Computed values

crystal & functional & remark & result \\
\hline
HfO$_2$(110) [Fm$\bar{3}$m]/BaTiO$_3$(010) [Amm2] heterojunction & r2SCAN+rVV10 with HSE06 band edges & - & valence band offset (HfO$_2$ relative to BaTiO$_3$) 0.37 eV; conduction band offset (HfO$_2$ relative to BaTiO$_3$) 2.29 eV \\
Gd$_2$Sn$_2$O$_7$(110) [Fd$\bar{3}$m]/GaP(110) [F$\bar{4}$3m] heterojunction & r2SCAN+rVV10 with HSE06 band edges & 4f levels left out & valence band offset (Gd$_2$Sn$_2$O$_7$ relative to GaP) -2.60 eV; conduction band offset (Gd$_2$Sn$_2$O$_7$ relative to GaP) -0.262 eV \\
CdSnAs$_2$(100) [I$\bar{4}$2d]/AlInAs$_2$(001) [P$\bar{4}$m2] [zincblende (100)] heterojunction, coincidence cell 4 & r2SCAN+rVV10 with dielectric-dependent hybrid r2SCAN band edges & not checked against measurements & valence band offset (CdSnAs$_2$ relative to AlInAs$_2$) 0.30 eV; conduction band offset (CdSnAs$_2$ relative to AlInAs$_2$) -1.10 eV \\
F-43m GaAs(111)B on P63mc ZnS(0001)A [4H polytype] & r2SCAN+rVV10 with HSE06 band edges & - & valence band offset (GaAs relative to ZnS) 1.45 eV; conduction band offset (GaAs relative to ZnS) -0.68 eV \\